DFT results

interface of InAlAs (In content 75%) with In₀.₁₈₇₅Al₀.₀₆₂₅Ga₀.₇₅Sb on In₀.₇₅Al₀.₂₅As(001)
functional: HSE06 + SOC
electron barrier from the first layer into the second: 0.638 eV
hole barrier from the first layer into the second: -0.905 eV
computed first layer's gap: 0.851 eV
computed second layer's gap: 0.584 eV

V₂Pt₃ (space group Immm, No. 71), (100) plane strained biaxially by +3%
functional: MACE-MPA-0 (machine-learned potential)
volume: 15.2 Å³/atom

KLa₂NbO₆ (space group C2/m, No. 12), (001) plane strained biaxially by -1%
functional: HSE06
lattice constant a: 12.62 Å
lattice constant b: 5.722 Å
lattice constant c: 8.970 Å
density: 5.395 g/cm³
mean distance to the nearest neighbour: 2.117 Å
shortest distance from K to its first shell of neighbours: 2.601 Å

dolomite CaMg(CO₃)₂
functional: r²SCAN
band edge's slope at 300 K (valence edge at a fixed lattice): 0.66 meV/K
band edge's zero point shift (valence edge at a fixed lattice): 628 meV
band edge's shift at 300 K (valence edge at a fixed lattice): 738 meV